DFT results

beta-platinum(II) iodide by r2SCAN+rVV10 => energy above hull 16 meV/atom, cohesive energy 3.18 eV/atom, density 7.68 g/cm³, formation energy with spin-orbit coupling -0.123 eV/atom; vs experiment: density 7.65 g/cm³; PtI2 (phase not stated): cohesive energy 2.87 eV per atom (heats of formation), formation enthalpy -17.15 kJ/mol, or -0.05926 eV/atom (298 K)
triclinic PdCu47Ge6 (P1), (1-11) face by r²SCAN => surface energy 1.40 J/m2
triclinic vanadium tetrachloride (P-1) by r2SCAN+U+rVV10 => nearest neighbours (V–Cl) 2.14 Å
trigonal RbCaNpBr6 (P-31c) by r2SCAN+rVV10 => site moments (Np) 3.76 μB
LaPtZn2Ge (Imm2) by r²SCAN => interband ε2 (0.5 eV) 31, interband ε2 (0.75 eV) 32, interband ε2 (1 eV) 29, interband ε2 (1.25 eV) 26, interband ε2 (1.5 eV) 20, interband ε2 (2 eV) 14
hexagonal bismuth selenochloride (P63mc) by rev-vdW-DF2 => shear modulus (Hill average) 12.87 GPa, Young's modulus (Hill average) 32.69 GPa, elastic constant C11 56.28 GPa, elastic constant C12 21.02 GPa, elastic constant C13 13.63 GPa, elastic constant C33 24.69 GPa
orthorhombic Rb2Pd(NO2)2Cl2 (Cmce) by r²SCAN (remark: has imaginary modes; without LO-TO splitting) => highest zone-center phonon frequency 1414 cm-1
hexagonal La3Cu2AgIn3 (P-62m) by r²SCAN => wavelength (dip in reflectance) 720 nm, reflectance (dip in reflectance) 55 %